First-principles data

formula, space group, case, method, result
KNbCl6, "C2/c, monoclinic", -, HSE06, calculated E_g (direct) 3.27 eV; bandgap calculated with spin–orbit coupling (SOC) 3.22 eV
Cu2CdSiTe2Se2, Fmm2, N on Te's site, r2SCAN+rVV10 with HSE06 band edges, (0/-1) level relative to the valence band maximum 0.04 eV; (0/-1) level's depth below the conduction band minimum 1.14 eV